{"formula": "(001)-oriented Ga12O30SiSn5 surface", "sg": "Amm2", "xc": "r2SCAN", "surface energy [J/m²]": 1.16}
{"formula": "tetragonal CaO4W", "xc": "HSE06", "calculated band gap [eV]": 5.83}
{"formula": "Na2NiO4Zn", "sg": "P2/m", "xc": "HISS", "remark": "doubtful", "calculated smallest direct gap [eV]": 2.034}
{"formula": "Ce3O8U", "sg": "R-3m", "xc": "r²SCAN+U", "magnetisation [T]": 0.14, "spin polarisation at Fermi level [%]": 100}
{"formula": "MgSSe2Zn2", "sg": "P3m1", "xc": "RPA@r²SCAN", "energy of formation [eV per atom]": -0.97}
{"formula": "Os3W", "sg": "P6_3/mmc", "xc": "r2SCAN", "electrons per atom (filled shells, W 5d)": 4.9, "band centre from the Fermi level (filled shells, W 5d) [eV]": -3.13, "electrons per atom (filled shells, Os 5d)": 6.9, "band centre from the Fermi level (filled shells, Os 5d) [eV]": -3.35}
{"formula": "a-IGTO (Sn:Ga:In = 39:37:24)", "xc": "r²SCAN+rVV10", "remark": "a learned potential made the glass", "density [g/cm³]": 6.326, "Young's modulus [GPa]": 126.314, "mean coordination of the cations": 5.429, "mean bond length [Å]": 2.038, "formation energy [eV/atom]": -1.843}
{"formula": "ordered Sn0.375Si0.125Ge0.5", "sg": "Pmm2", "case": "at 6 GPa", "xc": "r2SCAN", "volume [Å³ per atom]": 24.7}
{"formula": "AsPTe3", "sg": "C2/m", "xc": "rVV10", "energy of formation [eV per atom]": 0.10}
{"formula": "CeCl6GaIn2", "sg": "P2_1/c", "xc": "r²SCAN+U", "volume [Å³ per atom]": 31.4}
{"formula": "ordered La3Ga0.5Al0.5", "sg": "I4/mmm", "xc": "r2SCAN", "bulk modulus [GPa]": 34}
{"formula": "h-BN", "sg": "P6_3/mmc", "case": "defect pair of substitutional aluminum on the boron site and a nitrogen-site vacancy", "xc": "HSE06", "remark": "Al_B–v_N(-1) has rearranged away from the named sites; some electrons of Al_B(-2) may be the host's own", "binding energy (positive if they attract) (Fermi level at the conduction band's bottom) [eV]": 2.66}